L12 TiPt3, Si in dilute solid solution
functional: DFT-r2SCAN
remark: it replaces Ti; with a chemical potential of -3.2 eV for the replaced atom
E_sol relative to the pure solute element: -0.74 eV

α-zirconium in P63/mmc, no. 194, Te in dilute solid solution
functional: DFT-r2SCAN
remark: it replaces Zr
E_sol relative to the pure solute element: -1.25 eV
solution energy at the solubility limit: 1.06 eV
misfit volume ΔV: -4.6 Å³ per solute atom
strongest impurity–vacancy binding energy (vacancy on a neighbouring site): 0.44 eV

CsCl-type rhodium aluminide, Sr in dilute solid solution
functional: DFT-r2SCAN
remark: it replaces Al; with a chemical potential of -2.33 eV for the replaced atom
E_sol relative to the pure solute element: 1.97 eV

α-tin(II) oxide in P4/nmm, no. 129, dilute Y substitutional on Sn
functional: r2SCAN+rVV10
remark: with a chemical potential of 0.0 eV for the replaced atom
E_sol relative to the pure solute element: -3.54 eV